* intermetallic Sc5GaAl4 (P4/mmm): r2SCAN incompressibility 82 GPa